First-principles data

Within r2SCAN meta-GGA, sodium niobate (P6_3/mmc) is found to have a magnetic moment of 0.00 μB/formula unit.
Within r²SCANh, CuRhO(PO4) (C2/c) is found to have a total spin moment of 0.00 μB per formula unit.
MnV2O5 (Cmcm) was studied in r²SCANh, where its net magnetic moment equals 0.00 μB/formula unit.
Within r2SCAN meta-GGA, TbPt3Ge4 (R-3m) (remark: 4f moments left out) is found to have a magnetic moment of 0.00 μB/formula unit.
Hf2Sb (I4/mmm) was studied in DFT (PBEsol), where its net magnetic moment equals 0.00 μB/formula unit.
Within r2SCAN meta-GGA, NbMnH3 (Cmcm) is found to have a magnetic moment per formula unit of 0.00 μB.
LuFe5Al7 (Imm2) was studied in DFT (PBE), where its magnetic moment per formula unit equals 8.28 μB.
Dy2Ga7Ge5 (P1) was studied in DFT (PBEsol) (remark: 4f moments left out), where its total magnetic moment per formula unit equals 0.00 μB.
Within r²SCAN+rVV10, Bi2GaTe3Cl3 (R-3) is found to have a net magnetic moment of 0.00 μB per formula unit.
NaBeAs2 (P4/nmm) was studied in r²SCAN+rVV10, where its magnetic moment per formula unit equals 0.00 μB.
BeIn2S4 (I-42m) was studied in r2SCAN meta-GGA, where its net magnetic moment equals 0.00 μB per formula unit.
Within r²SCAN+U, KCaCrF6 (R3) (remark: the magnetic order is undecided) is found to have a total magnetic moment per formula unit of 0.00 μB.
Within r²SCAN+rVV10, K35F39 (P-1) is found to have a net moment of 0.00 μB/formula unit.
LaBiO2I2 (P4mm) was studied in r²SCAN+rVV10, where its magnetic moment per formula unit equals 0.00 μB.
CaLa2Co2 (Cmmm) was studied in r2SCAN meta-GGA, where its M_tot equals 0.00 μB per formula unit.
Cs2CoMn2Se4 (C222) was studied in DFT (PBE), where its net magnetic moment equals 0.00 μB per formula unit.
LaFeN2 (P4/mmm) was studied in r2SCAN meta-GGA, where its magnetic moment per formula unit equals 0.00 μB.
BaSrI4 (Imma) was studied in r²SCAN+rVV10, where its total magnetic moment equals 0.00 μB/formula unit.
Within r2SCAN meta-GGA, LiCa6Nb16O32 (P2) is found to have a total spin moment of 0.00 μB per formula unit.
Within WC, La2FeAlO6 (P4/mmm) (remark: doubtful; another spin order may be lower) is found to have a magnetic moment of 2.50 μB per formula unit.
Within DFT (PBEsol), Mn5FeCo4 (P4/mmm) is found to have a net magnetic moment of 18.88 μB/formula unit.
Sc4CS2 (Cmmm) was studied in r2SCAN meta-GGA, where its magnetic moment equals 0.00 μB per formula unit.
W3VS3Se5 (P3m1) was studied in DFT-LDA, where its M_tot equals 0.40 μB per formula unit.
Within rVV10, Magnéli phase V5O9 is found to have a total magnetic moment of 7.0 μB per formula unit.